First-principles data

- monoclinic MnZnLu2O6 (space group P2_1/c): r²SCAN unit-cell volume (20 atoms) 212.8 Å³, volume per atom 10.64 Å³
- α-cristobalite GeO2: r²SCAN-L unit-cell volume (12 atoms) 171.7 Å³
- AgCuO4 (space group Imma): MACE-MPA-0 (machine-learned potential) unit-cell volume 342.2 Å³, number of atoms in the cell 24
- cubic In7MgSi4F24 (space group P-43m): r²SCAN unit-cell volume (36 atoms) 594.0 Å³
- triclinic PdRh2Ni7 (space group P-1): r²SCAN unit-cell volume (Z = 1) 118.3 Å³
- tetragonal Al2Rh4MgY (space group P4/mmm): r²SCAN unit-cell volume (Z = 1) 121.2 Å³
- tetragonal WNbGaO6 (space group P4_2nm): r²SCAN unit-cell volume (18 atoms) 196.0 Å³, volume per atom 10.89 Å³
- hexagonal GaCaLi (space group P-6m2): r²SCAN unit-cell volume (Z = 3) 209.4 Å³, volume per atom 23.27 Å³
- ZB GaAs: LAK unit-cell volume 191.1 Å³, number of formula units Z 4
- triclinic W3MoS4Se4 (space group P1): r²SCAN+D3(BJ) unit-cell volume 231.1 Å³, number of formula units Z 1
- rhombohedral Ti5Te8 (space group R3): PBEsol unit-cell volume (hexagonal axes) 2838 Å³, number of formula units Z 9
- tetragonal CuNiLaSi2 (space group P4/nmm): r²SCAN unit-cell volume 165.0 Å³, number of formula units Z 2
- Ba2ZnPBi (space group Ima2): PBEsol unit-cell volume (20 atoms) 641.4 Å³
- rhombohedral InAgSe2 (space group R-3m): r²SCAN+rVV10 unit-cell volume (hexagonal axes, 12 atoms) 265.9 Å³
- scheelite-type WBaO4: optB88-vdW unit-cell volume (24 atoms) 405.1 Å³, volume per atom 16.88 Å³
- trigonal Sn2Pb4S3Te3 (space group P3m1): PET-OMAD-S (machine-learned potential) unit-cell volume 343.8 Å³, number of atoms in the cell 12